DFT results

compound  space group  theory  remark  result
As3 Ba1  P21/c  HSE06  -  average volume per atom 29.1 Å³ per atom
Ga6AlAsSb6  Imm2  r2SCAN  without LO-TO splitting  highest optical phonon frequency at Γ 326 cm-1